Calculated properties

1. Rb2CuTaSe4 (Fddd), interstitial H: r²SCAN+rVV10 with HSE06 band edges number of unpaired electrons per defect of charge +1 0.00, number of unpaired electrons per defect of charge 0 1, number of unpaired electrons per defect of charge -1 0.00
2. Rb(UO2)2(C2O4)2(OH)·2H2O (P21/m): r²SCAN shifted to the HSE06 gap with spin–orbit coupling refractive index extrapolated to infinite wavelength 1.64, high-frequency relative permittivity 2.69, index of refraction at 589 nm 1.66, long-wavelength birefringence 0.093, birefringence at a wavelength of 589 nm 0.103, Abbe number (νd) 35
3. TlSbTeO₆ (#149), biaxial ε∥ = -2%, (0001) plane: r2SCAN V/N 16.4 Å3/atom
4. La2RuCo3 (P63/mmc), (10-10) surface, 4.4 Å film: PBEsol+DMFT calculated band-gap energy 0.00 eV
5. Ag₂ZnSiSe₄ (#82): r2SCAN max. EO coefficient rij 3.77 pm/V, largest EO figure of merit n³r 70.6 pm/V, largest n³r divided by the dielectric constant along the field 7.17 pm/V
6. Sc₂ZnGa₃ (#156): r2SCAN g(EF) 0.43 per eV per atom
7. ZnSb (P-1): r²SCAN+rVV10 imaginary dielectric function ε2 (interband only) at 0.5 eV 11, imaginary dielectric function ε2 (interband only) at 0.75 eV 9.8, imaginary dielectric function ε2 (interband only) at 1 eV 9.3, imaginary dielectric function ε2 (interband only) at 1.25 eV 11, imaginary dielectric function ε2 (interband only) at 1.5 eV 16, imaginary dielectric function ε2 (interband only) at 2 eV 16
8. K₂YBiS₄ (#10), +2.25% uniaxial strain parallel to [100]: HSE06 first-shell Y bond distance (max.) 2.790 angstrom, average lateral strain -0.557 %
9. Ba₆PdS₅ (#12), T = 600 K: r²SCAN+rVV10 ω at 50% κph accumulation 33 1/cm, ω at 90% κph accumulation 75 1/cm
10. UGeH (#63): r2SCAN heat of formation -0.54 eV per atom
11. Ca₆Ag₂Ga (#69): r2SCAN imaginary dielectric function ε2 (interband only) at 0.5 eV 134, imaginary dielectric function ε2 (interband only) at 0.75 eV 40, imaginary dielectric function ε2 (interband only) at 1 eV 20, imaginary dielectric function ε2 (interband only) at 1.25 eV 17, imaginary dielectric function ε2 (interband only) at 1.5 eV 17, imaginary dielectric function ε2 (interband only) at 2 eV 5.4
12. NaBC₅ (#187): HSE06 calculated band-gap energy 0.64 eV
13. ordered Hf₀.₅Zr₂Ti₀.₅Si₂ (#83): r2SCAN V/N 18.1 Å3/atom
14. Ti5S4 (I4/m): r2SCAN spectral width of the hyperbolic regime 0.00 eV, avg. Im ε_inter for λ from 800 to 2500 nm 35
15. non-crystalline As₄₈Sb₁₄Se₃₈: r²SCAN+rVV10 (remark: a learned potential made the glass) constant-volume specific heat (harmonic approximation, 100 K) 0.213 J g⁻¹ K⁻¹, constant-volume specific heat (harmonic approximation, 150 K) 0.253 J g⁻¹ K⁻¹, constant-volume specific heat (harmonic approximation, 200 K) 0.271 J g⁻¹ K⁻¹, constant-volume specific heat (harmonic approximation, 250 K) 0.281 J g⁻¹ K⁻¹, constant-volume specific heat (harmonic approximation, 300 K) 0.287 J g⁻¹ K⁻¹, constant-volume specific heat (harmonic approximation, 400 K) 0.293 J g⁻¹ K⁻¹
16. luzonite-type Ga0.75Al0.25As, Tm atom occupying a Ga lattice site, Δμ at the growth limit of lowest defect ΔH_f: r²SCAN with HSE06 band edges energy of formation for net charge +1 with the electron chemical potential at the VBM 2.71 eV, energy of formation for net charge 0 with the electron chemical potential at the VBM 2.15 eV, energy of formation for net charge -1 with the electron chemical potential at the VBM 4.45 eV
17. RuCuAl2 (Fm-3m): MS-B86bl calculated band-gap energy 0.00 eV
18. ordered Ba₂.₅Ca₀.₅Mg₂ (#123): PBEsol average DOS within approximately ±0.2 eV of the Fermi level 1.060 states/eV per atom
19. La₃SbS₆ (#36), point defect Sb_La, Wyckoff site 8b, x = 0.19, y = 0.4, z = 0.08: DD-RSH-CAM (remark: further charges may be stable) (2+/+) level relative to the valence band maximum 0.56 eV, (2+/+) level's depth below the conduction band minimum 1.63 eV, (+/0) level relative to the valence band maximum 0.66 eV, (+/0) level's depth below the conduction band minimum 1.52 eV
20. SmAuSb₂ (#129): r2SCAN superconducting gap parameter Δ without local 4f moments 0.10 meV, London penetration depth λL without 4f magnetic moments 49 nm, coherence length in the absence of 4f local moments 1100 nm, phonon-enhanced Sommerfeld coefficient 5.2 mJ/(K² mol of formula units), sum of the spin-up and spin-down DOS at the Fermi energy 0.37 per eV per atom, plasma frequency 4.9 eV
21. Mg₄Sn₃ (#71), under 1 GPa: optB88-vdW average DOS within approximately ±0.2 eV of the Fermi level 0.394 states/eV per atom
22. trigonal Ni₂In₃(011̄1) on a chalcopyrite CuInTe₂(110) substrate: r²SCAN+rVV10 (remark: this method failed a lab check: work of separation) work of separation (WoS) 0.98 J/m2
23. Cs2Rb2RhO4 (C2/m): r²SCAN shifted to the HSE06 gap refractive index at 589 nm for light polarized at 27° to a 1.77, nb(589 nm) 2.21, refractive index at 589 nm at 42° to the c axis 2.27
24. Ni5ZnSe (P4/mmm): r2SCAN heat of formation -0.11 eV per atom